According to r2SCAN, W2FePd in P-1 has a volume of the conventional unit cell of 711.4 Å³, a number of atoms in the cell of 48 and a volume per atom of 14.82 Å³.

According to HSE06, SrZnO2 in Cmcm has a cell volume V (16 atoms) of 221.5 Å³.

According to PBEsol, NiPt in #187 has a volume of the conventional unit cell (Z = 1) of 26.11 Å³ and a volume per atom of 13.06 Å³.

According to r2SCAN, arsenic(III) oxide in #199 has a unit cell volume (20 atoms) of 348.6 Å³.

At the HSE06+D3 level, ThY₂C₂Br₂ in #166 shows a unit cell volume (hexagonal axes, 21 atoms) of 456.1 Å³ and a volume per atom of 21.72 Å³.

At the MACE-MPA-0 (machine-learned potential) level, FeLaSi in #129 shows a conventional cell volume of 117.2 Å³ and a number of atoms in the cell of 6.

At the r2SCAN level, MgPtMoO6 in P-1 shows a volume of the unit cell (Z = 2) of 195.5 Å³.

At the PBE level, PbAl2SnO6 in R32 shows a unit cell volume (hexagonal axes) of 330.7 Å³ and a number of atoms in the cell of 30.

At the HSE06 level, EuLi₂GeS₄ in #121 shows a conventional cell volume (Z = 2) of 332.5 Å³.

According to r2SCAN, RhIr₃Co₂Ta₂ in #69 has a unit cell volume of 442.2 Å³, a number of atoms in the cell of 32 and a volume per atom of 13.82 Å³.

According to PBEsol, Na2TcFCl5 in I4mm has a cell volume V of 390.0 Å³ and a number of formula units Z of 2.

At the rev-vdW-DF2 level, Cr₃WO₁₂ in #6 shows a volume of the conventional unit cell of 192.0 Å³ and a number of atoms in the cell of 16.

According to r2SCAN, HfTi2TaAu2N2 in P21/m has a cell volume V (16 atoms) of 230.2 Å³.

At the MACE-MPA-0 (machine-learned potential) level, Hf2Co3Ge in P63/mmc shows a unit cell volume (Z = 2) of 168.9 Å³ and a volume per atom of 14.08 Å³.

According to PBEsol, Al₄CuNi₂Co in #47 has a unit-cell volume (8 atoms) of 95.07 Å³.

At the PBEsol level, Mo₃MgN₄ in #186 shows a conventional cell volume (Z = 2) of 158.9 Å³.

At the LDA level, titanium dioxide-II in #60 shows a cell volume of 119.3 Å³, a number of formula units Z of 4 and a volume per atom of 9.938 Å³.

At the HSE06 level, manganese disulfide in #136 (remark: doubtful: this method may have relaxed the cell to another structure than the given one) shows a unit-cell volume (6 atoms) of 111.2 Å³.

According to PBEsol, TiLiO₃ in #99 has a conventional cell volume of 57.26 Å³, a number of formula units Z of 1 and a volume per atom of 11.45 Å³.

According to HSE06+D3, Ga2TeSe in P-6m2 has a volume of the conventional unit cell of 222.4 Å³, a number of formula units Z of 2 and a volume per atom of 27.80 Å³.

At the r²SCAN+rVV10 level, AgLiO in #139 shows a volume of the conventional unit cell (Z = 8) of 311.5 Å³.

According to PBEsol, Ga₂AgNaTe₄ in #121 has a volume of the unit cell (Z = 2) of 504.2 Å³.

At the r2SCAN level, WZ indium arsenide shows a unit cell volume (4 atoms) of 114.0 Å³ and a volume per atom of 28.50 Å³.

According to r2SCAN, Nb₅BiO₁₅ in #2 has a cell volume (Z = 2) of 517.0 Å³.